Simulation summary

## Cu2ZnSe3 in Cc, #9
r2SCAN results
enthalpy of formation: -0.38 eV/atom

## Sr3Rh2Au2Ge4 in Immm, #71
r2SCAN results
enthalpy of formation: -0.79 eV/atom

## AgPtCl6 in C2/c, #15
r2SCAN+rVV10 results
enthalpy of formation: -0.64 eV/atom

## RhIn3 in Cmcm, #63
PBEsol results
enthalpy of formation: -0.30 eV/atom

## Zn2Hg3S2Te3 in Cm, #8
BEEF-vdW results
enthalpy of formation: -0.25 eV/atom

## NbPt3 in P21/m
OFR2 results
enthalpy of formation: -0.71 eV/atom

## Cs2LiNpBr6 in Fm-3m, #225
r2SCAN+rVV10 results
enthalpy of formation: -1.98 eV/atom

## Zr2ON2 in P1, #1
r2SCAN results
enthalpy of formation: -2.40 eV/atom

## Hf2WC3 in P-3m1
RPA@r2SCAN results
enthalpy of formation: -0.70 eV/atom

## YPdPt6Al4 in P-6m2, #187
r2SCAN results
enthalpy of formation: -1.03 eV/atom

## Ca2NiPd4Ge3 in P-4m2, #115
r2SCAN results
enthalpy of formation: -0.61 eV/atom

## Ca3AuGa3Sn2 in P-62m, #189
r2SCAN results
enthalpy of formation: -0.60 eV/atom

## zinc blende AlAs in F-43m, #216
r2SCAN results
enthalpy of formation: -0.63 eV/atom
measured: formation enthalpy = -0.603 eV/atom (298 K)

## RhPtBi4 in P2_1/c, #14
r2SCAN+rVV10 results
enthalpy of formation: -0.20 eV/atom

## Co2CuPtNi2Si6 in Pm, #6, SL with (m, n) = (1, 1)
r2SCAN results
enthalpy of formation: -0.26 eV/atom

## CsTcHCl6 in Cm
r2SCAN+rVV10 results
enthalpy of formation: -1.28 eV/atom